First-principles data

Task: estimate the r2SCAN result for the (011) surface of Ga4GeBiAs2 in Pmm2.
Answer: surface energy σ 0.6 J/m²

Q: What does r2SCAN give for KTa₅O₁₃ in Pbcm?
A: The energy above hull (E_hull) is 0.0 meV atom⁻¹, the energy of cohesion is 7.15 eV atom⁻¹, the mass density is 7.47 g/cc and the spin-orbit-corrected formation energy per atom is -3.064 eV atom⁻¹.

Task: estimate the HSE06 result for Y(CN₂)F in Cmcm.
Answer: calculated bandgap 4.1 eV

Q: What does r2SCAN give for Ba₂MgIn₃ in Cm?
A: The mean net atomic charge of Ba from Bader analysis is 1.15 e, the mean net atomic charge of Mg from Bader analysis is 1.09 e and the mean net atomic charge of In from Bader analysis is -1.13 e.

Q: What does r2SCAN give for Ni₉Ge₂Si in P4/mmm?
A: The main component Vzz of the EFG tensor at Ge is 0.54 ×10²¹ V/m², the Ge quadrupolar asymmetry parameter ηQ is 0.00, the modulus of the germanium nuclear quadrupole coupling e²Qq/h is 2.55 MHz, the highest zero-field quadrupole resonance frequency of the Ge nuclei is 0.424 MHz, the main component Vzz of the EFG tensor at Si is -0.36 ×10²¹ V/m² and the Si quadrupolar asymmetry parameter ηQ is 0.00.

Task: estimate the r2SCAN result for a (100)-oriented Cu₂HfIn surface in Fm3̄m (outermost layer 2 Cu, subsurface HfIn).
Answer: vacuum work function 4.5 eV

Task: estimate the r2SCAN+U and HSE06 result for Mg₁₄ZnVO₁₆ in Pmmm.
Answer: electronic dielectric constant 3.17, ε_ionic 7.10, refractive index n 1.78, birefringence Δn 0.015, reflectivity below the band gap 0.079 and electronic polarizability 30.1 Å³ per formula unit

Q: What does r2SCAN + SOC give for valence-band holes in YF₃ in P3̄c1?
A: The S at carrier concentration 1e+18 cm⁻³ and T = 300 K is 662 uV/K, the S at carrier concentration 1e+19 cm⁻³ and T = 300 K is 465 uV/K, the S at carrier concentration 1e+20 cm⁻³ and T = 300 K is 271 uV/K and the S at carrier concentration 1e+21 cm⁻³ and T = 300 K is 109 uV/K.

Task: estimate the r2SCAN result for BaGe in Cmcm (remark: without LO-TO splitting).
Answer: highest Γ-point phonon frequency 187 cm^-1

Q: What does r2SCAN+U give for Zn₃FeB₆O₁₃ in Cm?
A: The r2SCAN+U full-QHA orientation-averaged linear expansion coefficient αL(300 K) is 3.3 ppm/°C, the percentage of the positive CTE contribution offset by negative-Grüneisen modes at 300 K (r2SCAN+U) is 2 % and the adiabatic-to-isothermal elastic relaxation strength at 300 K calculated with r2SCAN+U is 2.17 parts per thousand.

Q: What does r2SCAN give for ZrSn₂S₃Se₃ in R3?
A: The calculated direct gap Eg,dir is 1.095 eV.

Task: estimate the HSE06 + SOC result for electrons in Ga2GeTe in I-42d.
Answer: peak τ-scaled power factor σS²/τ at 300 K 17 ×10¹⁰ W/(m K² s), peak τ-scaled power factor σS²/τ at 600 K 58 ×10¹⁰ W/(m K² s) and peak τ-scaled power factor σS²/τ at 900 K 110 ×10¹⁰ W/(m K² s)

Q: What does PBEsol give for TiMnAs in P6̄2m (120° spin configuration)?
A: The length of lattice vector a is 6.333 Å, the unit-cell edge length c is 3.491 Å, the mass density is 7.303 g/cc and the mean nearest-neighbor separation is 2.446 Å.

Task: estimate the r2SCAN result for Sb on the Se site in CuAl₂AsSe₂ in I4̄m2 (1/10 substitution).
Answer: length of lattice vector a 3.965 Å, unit-cell edge length c 17.12 Å, average bond length at the dopant site (4 nearest neighbors) 2.569 Å and volumetric strain based on volume per atom 1.814 %

Q: What does r2SCAN with HSE06 band edges give for a F interstitial in Lu(SeO₃)F in P2₁/m (in the growth environment that most promotes this defect)?
A: The defect formation energy of the +1 charge state for EF at the valence band edge is 0.64 eV, the defect formation energy of the 0 charge state for EF at the valence band edge is 1.47 eV and the defect formation energy of the -1 charge state for EF at the valence band edge is 2.77 eV.

Task: estimate the r2SCAN result for a (100)-oriented HfCr₂ surface in Fd3̄m.
Answer: surface energy σ 2.4 J/m²

Q: What does r2SCAN give for a complex of a vacancy on the N sublattice and a vacancy on the Ga sublattice in GaN?
A: The ΔE relative to the closest pair (lowest found, q = 0, d = 3.23 Å) is 1.58 eV.

Task: estimate the PBEsol result for Sc₄SiPS₂ in Cccm.
Answer: calculated bandgap 0.0 eV

Q: What does r2SCAN give for CoPd2Te4 in C2/m?
A: The enthalpy of formation is -0.2 eV atom⁻¹.

Q: What does r2SCAN give for Y₇Zn₂Te₂ in Imm2?
A: The nearest-neighbour bond length d(Y–Zn) is 2.93 Å and the nearest-neighbour bond length d(Y–Te) is 3.12 Å.

Q: What does r2SCAN give for YMgGa₂ in P4/mmm?
A: The width of the hyperbolic frequency range is 0.00 eV and the average interband dielectric loss factor ε″ over the 800–2500 nm band is 23.

Q: What does r2SCAN give for DyMoO₄Cl in C2/m?
A: The effective hole mass along the crystallographic c axis is 0.57 m₀.

Task: estimate the r2SCAN+rVV10 result for Cs₂Yb₂SbP in P4mm.
Answer: main component Vzz of the EFG tensor at Sb 7.00 ×10²¹ V/m², Sb quadrupolar asymmetry parameter ηQ 0.00, modulus of the antimony nuclear quadrupole coupling e²Qq/h 91.9 MHz, highest zero-field quadrupole resonance frequency of the Sb nuclei 27.6 MHz, main component Vzz of the EFG tensor at P 1.26 ×10²¹ V/m² and P quadrupolar asymmetry parameter ηQ 0.00

Task: estimate the r2SCAN+DMFT at 600 K result for CsCrV₂O₇ in P2/c.
Answer: magnetic-ion contribution to the states at the poorer edge of the DMFT gap (0 if there is no gap or a wide band sets it) 4 %